DFT results

According to r2SCAN+U+rVV10, VOBr$_{2}$ (vanadyl dibromide) (space group Immm, no. 71) has an average net Bader charge per V atom of 1.95 e, an average net Bader charge per O atom of -1.03 e and an average net Bader charge per Br atom of -0.46 e. According to r²SCAN, La$_{5}$Sb$_{3}$Br (space group P6$_{3}$/mcm, no. 193) has an electrical resistivity at 300 K of 78.0 μΩ-cm. At the GGA-PBEsol level, AgVGe (space group P4/nmm, no. 129) shows a calculated E$_{g}$ of 0.00 eV. At the BEEF-vdW against the same mixture relaxed again level, LiMn$_{2}$Pd$_{3}$ (space group Pmma, no. 51) (compare: mixture) shows an E(compound) − E(competing-phase mixture) in BEEF-vdW of -2 meV per atom. According to HSE, CsReOF$_{6}$ (space group P2$_{1}$/c, no. 14) has a calculated minimum direct band gap of 5.16 eV, a calculated energy gap including spin-orbit interaction of 5.02 eV and a calculated E$_{g}$^dir (with SOC) of 5.02 eV. According to HSE, Ti$_{2}$MgZnGa$_{2}$ (space group P$\bar{6}$m2, no. 187) (periodic 1/1 multilayer) has a formation enthalpy of -0.24 eV atom⁻¹. At the PET-OMat-S (machine-learned potential) level, rhombohedral rubidium lithium antimonide (RbLi2Sb) (space group R3m) shows a frequency of the lowest Γ-point optical mode (negative values denote imaginary frequencies) of 36.40 1/cm, a lattice thermal conductivity at 300 K, averaged over x, y and z of 1.072 W/(m·K), a κ$_{lat}$ ⊥ c at 300 K of 1.295 W/(m·K), a c-axis κ$_{lat}$ at 300 K of 0.626 W/(m·K) and an average κ$_{L}$ at 300 K (isotopically pure) of 1.082 W/(m·K). At the r2SCAN+rVV10 level, 57Fe Mössbauer spectroscopy of C$_{12}$H$_{8}$Ag$_{2}$FeN$_{8}$ (space group C2/c, no. 15) shows a Fe Mössbauer shift δ (w.r.t. alpha-Fe) of 0.30 mm/s, a QS(Fe) of 0.70 mm/s, an EFG tensor eigenvalue V$_{zz}$ for Fe of 3.68 ×10²¹ V/m² and a quadrupole asymmetry parameter for iron of 0.96. According to r²SCAN, Mg5Pt6Ge (space group Cmmm) has an EFG tensor eigenvalue V$_{zz}$ for Ge of 1.02 ×10²¹ V/m², a quadrupole asymmetry parameter for germanium of 0.44, a magnitude of the Ge quadrupole coupling constant of 4.83 MHz and a highest-frequency Ge NQR line of 0.792 MHz. At the r²SCAN level, SrAg$_{3}$Ti$_{4}$O$_{12}$ (space group Im$\bar{3}$, no. 204) shows a single-crystal elastic constant C11 of 368 GPa, a single-crystal elastic constant C12 of 127 GPa and a single-crystal elastic constant C44 of 103 GPa. According to r²SCAN, Cs2Mg5Sn3 (space group I4/mmm) has a ratio of absorption cross-section to particle volume for a small sphere suspended in water at wavelengths of 400 to 700 nm of 9.2 μm²/μm³ and a ratio of absorption cross-section to particle volume for a small sphere suspended in water at wavelengths of 700 to 1350 nm of 2.0 μm²/μm³. At the r2SCAN with HSE06 band edges level, chromium on the copper site (CrCu) in stannite Cu$_{2}$HgGeS$_{4}$ (space group I$\bar{4}$2m, no. 121) shows a ZPL energy for hole capture by the 0 charge state of 0.93 eV, a Franck-Condon shift d$_{FC}$ for capture of a hole by a center of charge 0 of 0.14 eV, a peak photon energy emitted if hole capture by the 0 charge state is radiative of 0.79 eV and a photoluminescence linewidth at 300 K for recombination of a valence-band hole with the defect in charge state 0 of 0.20 eV. According to G₀W₀@r2SCAN, eta-phase (Nb$_{3}$Ni$_{2}$Si) has a G0W0 electron lifetime at 2 eV of 4.7 fs, an inelastic mean free path (IMFP) of 2 eV electrons from G₀W₀ of 1.1 nm, an inelastic mean free path (IMFP) of 5 eV electrons from G₀W₀ of 0.4 nm, a G0W0 hole lifetime at 2 eV of 4.5 fs and an inelastic mean free path (IMFP) of 2 eV holes from G₀W₀ of 0.4 nm. According to HSE, Ba$_{3}$B$_{6}$O$_{11}$F$_{2}$ (space group P2$_{1}$, no. 4) has a calculated E$_{g}$ of 7.08 eV. According to r2SCAN+rVV10, orthorhombic rubidium potassium telluride (RbK2Te3) (space group Cmcm) has a ħω_p (intraband, unscreened) of 3.55 eV, a smallest principal value of unscreened ħω_p of 0.12 eV, a lowest plasmon energy ħω_pl of 2.75 eV, an optical transparency window width ΔE above the plasmon of 0.00 eV and a solar absorptance of an opaque sample of 66 %. At the r²SCAN level, Li$_{8}$AuCd$_{3}$ (space group Cm, no. 8) shows a colour parameter L* of 88, a CIE 1976 a* coordinate of 5, a CIE 1976 b* coordinate of 11 and a chroma (C*$_{ab}$) of 13. According to r2SCAN+rVV10, C10H15Br2Cl3O (space group P21) has a calculated minimum direct band gap of 4.32 eV. At the r2SCAN shifted to the HSE06 gap level, Ca$_{4}$SiP$_{4}$ (space group P4$_{2}$/nmc, no. 137) shows a refractive index perpendicular to the c axis at 589 nm of 3.44 and a RI at 589 nm (along c) of 3.25. At the r²SCAN level, ZrTi$_{2}$Ni$_{2}$Pd$_{2}$As$_{4}$ (space group Pm, no. 6) shows a Zr 4d orbital occupancy per atom of 3.1, an occupied Zr 4d band center relative to the Fermi level of -3.03 eV, a Ti 3d orbital occupancy per atom of 2.9, an occupied Ti 3d band center relative to the Fermi level of -2.30 eV, a Ni 3d orbital occupancy per atom of 8.9 and an occupied Ni 3d band center relative to the Fermi level of -2.23 eV. According to HSE06 + spin-orbit coupling, holes in SrP3 (space group C2/m) has a Seebeck coefficient S at T = 600 K and doping concentration 1e+18 cm⁻³ of 225 uV/K, a Seebeck coefficient S at T = 600 K and doping concentration 1e+19 cm⁻³ of 320 uV/K, a Seebeck coefficient S at T = 600 K and doping concentration 1e+20 cm⁻³ of 156 uV/K and a Seebeck coefficient S at T = 600 K and doping concentration 1e+21 cm⁻³ of 31 uV/K. At the r²SCAN level, Hf3Ga3Al (space group Cmcm) shows an Al 3p orbital occupancy per atom of 2.2 and an occupied Al 3p band center relative to the Fermi level of -3.68 eV. According to the RPA on formation and cohesion (on r2SCAN's orbitals), SrRu2As2 (space group I4/mmm) (remark: from grey As) has a RPA-calculated E$_{form}$ of -0.68 eV atom⁻¹. According to r²SCAN, CrGaBr$_{2}$F (space group P4/mmm, no. 123) (AFM stacking of FM (100) layers) has a largest single-site spin moment (m$_{max}$) of 3.442 μ_B. At the r2SCAN+rVV10 level, cotunnite-type barium bromochloride shows a mean onsite force constant of the barium atoms of 68 N/m, a mean onsite force constant of the bromine atoms of 55 N/m and a mean onsite force constant of the chlorine atoms of 36 N/m. According to r²SCAN, Y3AuN (space group Pm-3m) has an Y 4d orbital occupancy per atom of 1.9, an occupied Y 4d band center relative to the Fermi level of -2.12 eV, an Au 5d orbital occupancy per atom of 9.5, an occupied Au 5d band center relative to the Fermi level of -4.33 eV, a N 2p orbital occupancy per atom of 4.2 and an occupied N 2p band center relative to the Fermi level of -3.87 eV. According to HSE, Hf$_{3}$O$_{3}$N$_{2}$ (space group Cmcm, no. 63) has a calculated E$_{g}$ of 4.58 eV. At the r2SCAN on a learned potential's paths level, diffusion of interstitial barium in Ba$_{2}$Ta$_{6}$O$_{15}$(TeO$_{3}$)$_{2}$ (space group C2/m, no. 12) (ion charge: 2, path: the easiest) shows an activation energy for migration of 5.56 eV. At the r²SCAN level, LaTiPt$_{2}$Zn (space group I$\bar{4}$m2, no. 119) shows a magnitude of the Ti quadrupole coupling constant of 5.47 MHz, a highest-frequency Ti NQR line of 1.17 MHz, an EFG tensor eigenvalue V$_{zz}$ for Zn of 0.64 ×10²¹ V/m², a quadrupole asymmetry parameter for zinc of 0.00, a magnitude of the Zn quadrupole coupling constant of 1.88 MHz and a highest-frequency Zn NQR line of 0.563 MHz. At the r²SCAN level, YMnAl (space group Imma, no. 74) shows a single-crystal elastic constant C44 of 56.1 GPa, a single-crystal elastic constant C55 of 50.1 GPa and a single-crystal elastic constant C66 of 48.5 GPa. At the GW (G₀W₀@r2SCAN) level, LaVO$_{3}$ (lanthanum vanadium trioxide) (space group Imma, no. 74) shows a Z factor at the valence band edge of 0.63 and a QP weight at the CBM of 0.63. According to GGA-PBEsol, SrRuTeO$_{6}$ (space group P312, no. 149) (-2.4% uniaxial deformation along [0001]) has a frequency of the lowest Γ-point optical mode (negative values denote imaginary frequencies) of 133.6 1/cm. At the r²SCAN level, Sr$_{8}$Cr$_{7}$MoO$_{32}$ (space group P1, no. 1) shows an incompressibility of 61 GPa.